DFT results

| Formula | Symmetry | System | Theory | Remark | Transition level above valence band (+1/-1) [eV] | Transition level below conduction band (+1/-1) [eV] |
|---|---|---|---|---|---|---|
| InSb2S4Cl | C2/m | interstitial H | HSE06 hybrid DFT | further charges may be stable | 1.60 | 0.60 |